[r²SCAN + spin-orbit coupling] ZnCr2GeO6 in R3, no. 146: spin magnetization = 0.71 T